Calculated properties

Formula	Space group	Functional	Remark	Result
InTi₅	P-62m, no. 189	r²SCAN	-	volume of the conventional unit cell 107.6 Å³; number of formula units Z 1
Pt₂Ge	Pnma, no. 62	r²SCAN	-	unit-cell volume (12 atoms) 187.9 Å³
SnCu₂GeO₆	R3, no. 146	SevenNet-0 (machine-learned potential)	-	conventional cell volume (hexagonal axes) 335.4 Å³; number of formula units Z 3
Zr3SiC2N2	P63mc	r²SCAN	-	cell volume (16 atoms) 193.4 Å³; volume per atom 12.09 Å³
CaAgS₂O₈	P-1, no. 2	r²SCAN	-	unit cell volume (Z = 1) 158.8 Å³
KLuAgTe4	P4/nmm	r²SCAN+rVV10	-	conventional cell volume (14 atoms) 409.1 Å³; volume per atom 29.22 Å³
Au₂V₄C₃	P-6m2, no. 187	r²SCAN	-	unit-cell volume (Z = 2) 204.8 Å³
CoMnCl₂Br₂	C2/m, no. 12	rVV10	not the ground state	unit cell volume (Z = 2) 289.3 Å³; volume per atom 24.10 Å³
MoCo₄Nb	C2/m, no. 12	GGA-PBEsol	-	cell volume V 145.4 Å³; number of atoms in the cell 12
Al₄NbTa₃	Pm, no. 6	r²SCAN+rVV10	-	unit cell volume 132.2 Å³; number of formula units Z 1; volume per atom 16.52 Å³
double perovskite MoMgBa₂O₆	-	r²SCAN	-	volume of the conventional unit cell 530.8 Å³; number of formula units Z 4
In₄P₆S₁₈	P2₁/c, no. 14	r²SCAN+D4	-	conventional cell volume 1267 Å³; number of atoms in the cell 56
Zr4SnC2S	P-6m2	r²SCAN	-	cell volume 134.4 Å³; number of formula units Z 1
Pd₆PH₂	Pmma, no. 51	r²SCAN	-	conventional cell volume (Z = 2) 220.1 Å³
YLu₂S₄	Cmmm, no. 65	GGA-PBEsol	-	unit-cell volume 303.2 Å³; number of formula units Z 2; volume per atom 21.66 Å³
Ti₂ZnMgO₆	R3, no. 146	r²SCAN	-	unit cell volume (hexagonal axes, 30 atoms) 308.1 Å³
La₂SSe₂	P-6m2, no. 187	MACE-MPA-0 (machine-learned potential)	-	volume of the unit cell (5 atoms) 174.3 Å³
Re₃PN	Cmcm, no. 63	r²SCAN	-	volume of the unit cell 246.2 Å³; number of formula units Z 4
Zn₂Sr₃Ba	P4mm, no. 99	GGA-PBEsol	-	unit cell volume (6 atoms) 219.0 Å³
Y₄Ge₂Br₃Cl	Cm, no. 8	r²SCAN+D3(BJ)	-	cell volume V (20 atoms) 565.8 Å³; volume per atom 28.29 Å³
HgMo₃	Pm-3n, no. 223	r²SCAN+rVV10	-	unit cell volume 131.0 Å³; number of atoms in the cell 8
D019 Cd₃Mg	-	GGA-PBEsol	-	volume of the unit cell 163.8 Å³; number of formula units Z 2
CuRhMo₂	P4mm, no. 99	PET-OMat-S (machine-learned potential)	-	unit cell volume (Z = 1) 58.00 Å³
Sn2SeTe3	P3m1	LDA	-	unit cell volume 173.3 Å³; number of formula units Z 1; volume per atom 28.88 Å³
Ni₃PdSi₄	Amm2, no. 38	r²SCAN+rVV10	-	unit cell volume 191.7 Å³; number of formula units Z 2; volume per atom 11.98 Å³
AuCuTe₂	C2/m, no. 12	r²SCAN+rVV10	-	unit cell volume (8 atoms) 190.8 Å³
ThCs₂Br₆	Fm-3m, no. 225	HSEsol	-	volume of the conventional unit cell (Z = 4) 1405 Å³; volume per atom 39.04 Å³
AuPd₂Ba₄	R-3m, no. 166	r²SCAN	-	unit cell volume (hexagonal axes, Z = 3) 709.8 Å³
K2NaPuCl6	P21/c	r²SCAN+rVV10	-	unit cell volume 565.0 Å³; number of formula units Z 2
pyrargyrite (silver orthothioantimonite)	-	PET-OMAD-S+D3(BJ) (machine-learned potential)	-	cell volume V (hexagonal axes) 830.5 Å³; number of atoms in the cell 42
WTiMgO₆	P3, no. 143	r²SCAN	-	cell volume 96.30 Å³; number of atoms in the cell 9
NbNa₂O₂	P6₃/mmc, no. 194	r²SCAN	-	conventional cell volume (10 atoms) 138.9 Å³